DFT results

Formula & Space group & System & Method & Remark & Result \\
\hline
amorphous Si0.92B0.08O0.149N1.207 & - & - & r²SCAN+rVV10 & a learned potential made the glass & density 2.970 g/cm³; Young's modulus 236.902 GPa; mean coordination of the cations 3.976; mean bond length 1.717 Å; formation energy -1.227 eV/atom \\
amorphous Al73Ca16B11 oxynitride with 7% N & - & - & r²SCAN+rVV10 & a learned potential made the glass & density 2.948 g/cm³; Young's modulus 116.232 GPa; mean coordination of the cations 4.537; mean bond length 1.910 Å; formation energy -3.035 eV/atom \\
AuBiNa2 & Cmcm, #63 & - & r2SCAN & - & density 7.08 g/cm³; energy above competing phases -35 meV/atom; cohesive energy 2.41 eV/atom \\
Be2MgO8V2 & P-3, #147 & - & r2SCAN & - & density 3.15 g/cm³; energy above competing phases 13 meV/atom; cohesive energy 5.94 eV/atom \\
AlF7Pb & P-1, #2 & - & r2SCAN & - & density 5.75 g/cm³; cohesive energy 4.22 eV/atom \\
Fe8H6O15 & C2/m, #12 & - & r²SCAN+U+rVV10 & - & density 4.14 g/cm³ \\
CoMnZn2 & Immm, #71 & - & r2SCAN & - & density 7.91 g/cm³; energy above competing phases -12 meV/atom; cohesive energy 2.86 eV/atom; states at Fermi level 0.34 per eV per atom \\
TaWMo & P4/nmm & - & r2SCAN & - & density 15.57 g/cm³; energy above competing phases 12 meV/atom; cohesive energy 7.32 eV/atom; states at Fermi level 0.36 per eV per atom \\
STaTe3Zr & P3m1, #156 & - & r²SCAN+rVV10 & - & density 7.109 g/cm³; mean distance to the nearest neighbour 2.743 Å; lattice constant a 3.737 Å; lattice constant c 13.27 Å; mean distance from the Ta site to its 3 nearest neighbours 2.517 Å \\
O12VW6 & R-3, #148 & - & r2SCAN & - & density 9.97 g/cm³; energy above competing phases 56 meV/atom; cohesive energy 6.59 eV/atom \\
amorphous 39.9In2O3–36.4GeO2–16.8ZnO–7HfO2 (mol%) & - & - & r²SCAN+rVV10 & a learned potential made the glass & density 6.299 g/cm³; Young's modulus 98.249 GPa; mean coordination of the cations 5.220; mean bond length 2.057 Å; formation energy -1.874 eV/atom \\
Pb6S3Se2 & C2, #5 & - & r2SCAN & - & density 7.816 g/cm³; mean distance to the nearest neighbour 2.959 Å; lattice constant a 7.303 Å; lattice constant b 12.56 Å; lattice constant c 7.352 Å; β of the conventional cell 109.4 ° \\
CuLaN2Zr & P-1, #2 & - & r2SCAN & - & density 7.04 g/cm³; energy above competing phases 66 meV/atom; cohesive energy 5.96 eV/atom; states at Fermi level 0.23 per eV per atom \\
CsCu2AsO4 & I-42d & - & r²SCAN+U & - & density 4.25 g/cm³; energy above competing phases 83 meV/atom \\
CoPt2 & P63/mmc, #194 & - & r2SCAN & - & density 17.46 g/cm³; energy above competing phases 70 meV/atom; cohesive energy 5.45 eV/atom; states at Fermi level 0.79 per eV per atom \\
amorphous 96.4HfO2–3.6La2O3 (mol%) & - & - & r²SCAN+rVV10 & a learned potential made the glass & density 9.197 g/cm³; Young's modulus 139.930 GPa; mean coordination of the cations 6.490; mean bond length 2.135 Å; formation energy -3.736 eV/atom \\
AgAu2In2Pd & P3m1, #156 & - & r2SCAN & - & density 12.72 g/cm³; mean distance to the nearest neighbour 2.812 Å; lattice constant a 4.631 Å; lattice constant c 5.889 Å; mean distance from the Pd site to its 14 nearest neighbours 3.053 Å \\
Cu2Si & P-62m, #189 & - & r2SCAN & - & density 7.13 g/cm³; energy above competing phases 96 meV/atom; cohesive energy 4.12 eV/atom; states at Fermi level 0.22 per eV per atom \\
Ge3Ni11Si3 & P-62m, #189 & - & r2SCAN & - & density 8.17 g/cm³; energy above competing phases 45 meV/atom; cohesive energy 4.88 eV/atom; states at Fermi level 0.60 per eV per atom \\
ZrAuIn & P-6m2 & - & r2SCAN & - & density 10.96 g/cm³; mean distance to the nearest neighbour 2.856 Å \\
Au2Ni3PdZn2 & Fmmm, #69 & - & r2SCAN & - & density 12.43 g/cm³; mean distance to the nearest neighbour 2.626 Å; lattice constant a 7.382 Å; lattice constant b 7.472 Å; lattice constant c 7.820 Å; mean distance from Ni to its 12 nearest neighbours 2.673 Å \\
CaPd2Zn5 & Immm & - & r2SCAN & - & density 6.89 g/cm³ \\
Ge4La2Pt3Rh & P-4m2, #115 & - & r2SCAN & - & density 10.9 g/cm³ \\
MoV4 & R-3m, #166 & - & r2SCAN & - & density 7.27 g/cm³ \\
B2Co3Zn2 & Cmmm, #65 & ferromagnetic (100) planes stacked antiferromagnetically & PBEsol & - & density 8.161 g/cm³; mean distance to the nearest neighbour 2.095 Å \\
ZnSiS3 & R-3 & - & r2SCAN & - & density 3.398 g/cm³; mean distance to the nearest neighbour 2.266 Å; lattice constant a 5.969 Å; lattice constant c 18.02 Å; mean distance from the S site to its 3 nearest neighbours 2.295 Å \\
GeIr2O6 & C2/m, #12 & - & r²SCAN+rVV10 & - & density 10.26 g/cm³; energy above competing phases 242 meV/atom; cohesive energy 5.09 eV/atom \\
Fe3GaSi2 & P6/mmm & - & r2SCAN & - & density 6.02 g/cm³; energy above competing phases 13 meV/atom; cohesive energy 4.57 eV/atom; states at Fermi level 0.26 per eV per atom \\
C15FNb4Zr12 & R3m, #160 & NM calculation & r2SCAN & - & density 6.81 g/cm³; cohesive energy 7.54 eV/atom; states at Fermi level 0.155 per eV per atom \\
ZnSc3GaAl2O10 & Cm & - & r2SCAN & - & density 4.42 g/cm³; energy above competing phases 36 meV/atom; cohesive energy 6.22 eV/atom \\
amorphous Al0.55Hf0.45O1.255N0.314 & - & - & r²SCAN+rVV10 & a learned potential made the glass & density 6.587 g/cm³; Young's modulus 162.018 GPa; mean coordination of the cations 5.171; mean bond length 1.982 Å; formation energy -3.015 eV/atom \\
In2MgS3Se & C2/m, #12 & - & r²SCAN+rVV10 & - & density 4.46 g/cm³; energy above competing phases 15 meV/atom; cohesive energy 3.73 eV/atom \\